When Fe2GeSi (P21) (double counting: fixed, bands: pbesol, kelvin: 600) is calculated with PBEsol+DMFT at 600 K with a fixed double counting, the proportion of states on the magnetic ions at the poorer edge of the DMFT band gap, defined as 0 if the gap is absent or set by a broad band is 0.00 %. When YCoGe (P4/nmm, No. 129) (double counting: fixed, kelvin: 600) is calculated with r²SCAN+DMFT at 600 K with a fixed double counting, the proportion of states on the magnetic ions at the poorer edge of the DMFT band gap, defined as 0 if the gap is absent or set by a broad band is 0.00 %. We ran PBEsol+DMFT at 600 K with U = 3.9 eV and a fixed double counting on RbV5Se8 (C2/m, No. 12) (u: 3.9, double counting: fixed, bands: pbesol, kelvin: 600) and found that its proportion of states on the magnetic ions at the poorer edge of the DMFT band gap, defined as 0 if the gap is absent or set by a broad band is 0.00 %. We ran PBEsol+DMFT at 600 K with a fixed double counting on Cu2Fe3S3 (I-4m2, No. 119) (double counting: fixed, bands: pbesol, kelvin: 600) and found that its proportion of states on the magnetic ions at the poorer edge of the DMFT band gap, defined as 0 if the gap is absent or set by a broad band is 0.00 % and its mean persistent Fe moment (DMFT) is 2.72 Bohr magnetons. When Pd9Pb (P4/mmm, No. 123) (double counting: fixed, bands: pbesol, kelvin: 600) is calculated with PBEsol+DMFT at 600 K with a fixed double counting, the proportion of states on the magnetic ions at the poorer edge of the DMFT band gap, defined as 0 if the gap is absent or set by a broad band is 0.00 %. We ran PBEsol+DMFT at 600 K with a fixed double counting on Ni3Pd4Zn (P4/mmm, No. 123) (double counting: fixed, kelvin: 600) and found that its proportion of states on the magnetic ions at the poorer edge of the DMFT band gap, defined as 0 if the gap is absent or set by a broad band is 0.00 %. When monoclinic CuMnO2 is calculated with r²SCAN+DMFT at 600 K, the proportion of states on the magnetic ions at the poorer edge of the DMFT band gap, defined as 0 if the gap is absent or set by a broad band is 42 %. When Mn4Al3Si5 (P4mm) (double counting: fixed, bands: r2scan, kelvin: 600) is calculated with r²SCAN+DMFT at 600 K with a fixed double counting, the proportion of states on the magnetic ions at the poorer edge of the DMFT band gap, defined as 0 if the gap is absent or set by a broad band is 0.00 %. We ran PBEsol+DMFT at 600 K with a fixed double counting on Ni3InN (Pm-3m, No. 221) and found that its proportion of states on the magnetic ions at the poorer edge of the DMFT band gap, defined as 0 if the gap is absent or set by a broad band is 0.00 %. When La2Co2Ag (P4/mbm, No. 127) (double counting: fixed, bands: r2scan, kelvin: 600) is calculated with r²SCAN+DMFT at 600 K with a fixed double counting, the proportion of states on the magnetic ions at the poorer edge of the DMFT band gap, defined as 0 if the gap is absent or set by a broad band is 0.00 %. We ran PBEsol+DMFT at 600 K with J = 0.24 eV and a fixed double counting on CuNbTe2 (P2_1/m, No. 11) (j: 0.24, double counting: fixed, bands: pbesol, kelvin: 600) and found that its proportion of states on the magnetic ions at the poorer edge of the DMFT band gap, defined as 0 if the gap is absent or set by a broad band is 0.00 %. We ran PBEsol+DMFT at 600 K with a fixed double counting on FeGe2 (Cmce, No. 64) (double counting: fixed, bands: pbesol, kelvin: 600) and found that its proportion of states on the magnetic ions at the poorer edge of the DMFT band gap, defined as 0 if the gap is absent or set by a broad band is 0.00 %. When NiPd3Si4 (P2_1/m, No. 11) is calculated with PBEsol+DMFT at 600 K with a fixed double counting, the proportion of states on the magnetic ions at the poorer edge of the DMFT band gap, defined as 0 if the gap is absent or set by a broad band is 0.00 %. We ran r²SCAN+DMFT at 600 K on V2Si2O7 (P-1) (double counting: following, bands: r2scan, kelvin: 600) and found that its proportion of states on the magnetic ions at the poorer edge of the DMFT band gap, defined as 0 if the gap is absent or set by a broad band is 89 %. When BaV4O9 (P4/n) (double counting: following, bands: r2scan, kelvin: 600) is calculated with r²SCAN+DMFT at 600 K, the proportion of states on the magnetic ions at the poorer edge of the DMFT band gap, defined as 0 if the gap is absent or set by a broad band is 84 %. When LaFe2GeC (Cmcm, No. 63) (double counting: fixed, bands: r2scan, kelvin: 600) is calculated with r²SCAN+DMFT at 600 K with a fixed double counting, the proportion of states on the magnetic ions at the poorer edge of the DMFT band gap, defined as 0 if the gap is absent or set by a broad band is 0.00 %. We ran PBEsol+DMFT at 600 K with a fixed double counting on Hf2Ti3Ga4 (Cmcm, No. 63) (double counting: fixed, bands: pbesol, kelvin: 600) and found that its proportion of states on the magnetic ions at the poorer edge of the DMFT band gap, defined as 0 if the gap is absent or set by a broad band is 0.00 %. We ran PBEsol+DMFT at 600 K with a fixed double counting on Fe3Co2Ni (P4/mmm, No. 123) (double counting: fixed, bands: pbesol, kelvin: 600) and found that its proportion of states on the magnetic ions at the poorer edge of the DMFT band gap, defined as 0 if the gap is absent or set by a broad band is 0.00 % and its mean persistent Fe moment (DMFT) is 2.41 Bohr magnetons. When W2Fe3Si (P6_3/mmc, No. 194) (double counting: fixed, kelvin: 600) is calculated with r²SCAN+DMFT at 600 K with a fixed double counting, the proportion of states on the magnetic ions at the poorer edge of the DMFT band gap, defined as 0 if the gap is absent or set by a broad band is 0.00 %. When NiAlS2 (I2_12_12_1, No. 24) (double counting: fixed, bands: pbesol, kelvin: 600) is calculated with PBEsol+DMFT at 600 K with a fixed double counting, the proportion of states on the magnetic ions at the poorer edge of the DMFT band gap, defined as 0 if the gap is absent or set by a broad band is 53 %. When Mn4Co3 (I4/mmm) (j: 0.38, double counting: fixed, bands: pbesol, kelvin: 600) is calculated with PBEsol+DMFT at 600 K with J = 0.38 eV and a fixed double counting, the proportion of states on the magnetic ions at the poorer edge of the DMFT band gap, defined as 0 if the gap is absent or set by a broad band is 0.00 %. When MoMn2Co3B3 (Pmma, No. 51) (double counting: fixed, bands: r2scan, kelvin: 600) is calculated with r²SCAN+DMFT at 600 K with a fixed double counting, the proportion of states on the magnetic ions at the poorer edge of the DMFT band gap, defined as 0 if the gap is absent or set by a broad band is 0.00 %. We ran r²SCAN+DMFT at 600 K with a fixed double counting on Mn4Ni3Cu8Au (P4/mmm, No. 123) (double counting: fixed, kelvin: 600) and found that its proportion of states on the magnetic ions at the poorer edge of the DMFT band gap, defined as 0 if the gap is absent or set by a broad band is 0.00 %. When Ti2TaC3 (Pnma, No. 62) is calculated with PBEsol+DMFT at 600 K with a fixed double counting, the proportion of states on the magnetic ions at the poorer edge of the DMFT band gap, defined as 0 if the gap is absent or set by a broad band is 0.00 %. We ran PBEsol+DMFT at 600 K with a fixed double counting on Ta2Cr2C3 (R-3m, No. 166) (double counting: fixed, bands: pbesol, kelvin: 600) and found that its proportion of states on the magnetic ions at the poorer edge of the DMFT band gap, defined as 0 if the gap is absent or set by a broad band is 0.00 %. When wolframite-type MnMoO4 is calculated with r²SCAN+DMFT at 600 K, the proportion of states on the magnetic ions at the poorer edge of the DMFT band gap, defined as 0 if the gap is absent or set by a broad band is 1 %. We ran PBEsol+DMFT at 600 K with a fixed double counting on SrSm3Mn4O12 (Pm, No. 6) (double counting: fixed, bands: pbesol, kelvin: 600) (remark: 4f levels left out) and found that its proportion of states on the magnetic ions at the poorer edge of the DMFT band gap, defined as 0 if the gap is absent or set by a broad band is 0.00 %. We ran r²SCAN+DMFT at 600 K with a fixed double counting on La3Ni2Cu3 (Cmcm, No. 63) and found that its proportion of states on the magnetic ions at the poorer edge of the DMFT band gap, defined as 0 if the gap is absent or set by a broad band is 0.00 %. When MoMn (Pm-3m, No. 221) (double counting: fixed, bands: r2scan, kelvin: 600) is calculated with r²SCAN+DMFT at 600 K with a fixed double counting, the proportion of states on the magnetic ions at the poorer edge of the DMFT band gap, defined as 0 if the gap is absent or set by a broad band is 0.00 %. When MnSn4 (I4/mmm, No. 139) is calculated with r²SCAN+DMFT at 600 K with a fixed double counting, the proportion of states on the magnetic ions at the poorer edge of the DMFT band gap, defined as 0 if the gap is absent or set by a broad band is 0.00 %. We ran r²SCAN+DMFT at 600 K with a fixed double counting on ScVO3 (Ibca) (double counting: fixed, bands: r2scan, kelvin: 600) and found that its proportion of states on the magnetic ions at the poorer edge of the DMFT band gap, defined as 0 if the gap is absent or set by a broad band is 82 %. When Na4YTi3Se8 (R-3m) (double counting: fixed, bands: pbesol, kelvin: 600) is calculated with PBEsol+DMFT at 600 K with a fixed double counting, the proportion of states on the magnetic ions at the poorer edge of the DMFT band gap, defined as 0 if the gap is absent or set by a broad band is 0.00 %.